We ran SevenNet-l3i5 (machine-learned potential) on CaCu2SiS4 (I-42m, No. 121) (remark: without LO-TO splitting) and found that its ω_max(Γ) is 488 cm⁻¹.

We ran GGA-PBEsol on the (1 1 0) facet of HfZr4N (hafnium zirconium nitride) (P-1, No. 2) (d_slab = 3.7 Å) and found that its γ_surf is 2.0 J/m^2.

When In4As3P (Pmm2) is calculated with r²SCAN with spin–orbit coupling (remark: The undoped crystal's own electrons and holes change the coefficient by 10 μV/K or more up to 10¹⁸ per cm³ at 600 K and up to 10¹⁹ at 900 K, and the second set's often at heavier doping and lower temperature too. Those values, of which some even have their sign reversed, hang on the gap, and on giving electrons and holes the same relaxation time. r2SCAN usually makes a gap too narrow. HSE06 gives these bands a gap of 0.59 eV), the undoped conductivity σ along lattice vector c divided by scattering time τ at 600 K is 0.17 ×10¹⁸ per Ω m s and the undoped conductivity σ along lattice vector c divided by scattering time τ at 900 K is 0.70 ×10¹⁸ per Ω m s.

When LaTaNbRu2 (I-4m2) is calculated with r²SCAN, the elastic constant C11 is 210 GPa, the elastic constant C12 is 137 GPa, the elastic constant C13 is 110 GPa, the elastic constant C33 is 163 GPa, the elastic constant C44 is 19.8 GPa and the elastic constant C66 is 61.0 GPa.